compound; symmetry; method; result
ZrNi2; Fd-3m; mBEEF; "cell volume V 326.4 Å³; number of formula units Z 8"
RbCaScS3; P21/m, no. 11; r2SCANh; "conventional cell volume (12 atoms) 290.9 Å³; volume per atom 24.24 Å³"
LiTlBi2; P4/mmm; r2SCAN+rVV10; "volume of the conventional unit cell 108.7 Å³; number of atoms in the cell 4; volume per atom 27.18 Å³"
ScCuCd; P-62m, no. 189; DFT (PBEsol); "unit cell volume 159.6 Å³; number of atoms in the cell 9; volume per atom 17.73 Å³"
FeS; Pnma, no. 62; DFT (PBE); "unit cell volume (8 atoms) 95.78 Å³; volume per atom 11.97 Å³"
Y2Sc2O; P4/mmm, no. 123; r2SCAN meta-GGA; "volume of the conventional unit cell 109.3 Å³; number of formula units Z 1"
CoAl2; Fm-3m, no. 225; HSE06 hybrid DFT; "conventional cell volume 174.7 Å³; number of atoms in the cell 12; volume per atom 14.56 Å³"
BaCu2In; P63/mmc, no. 194; r2SCAN meta-GGA; "unit-cell volume (8 atoms) 201.1 Å³; volume per atom 25.14 Å³"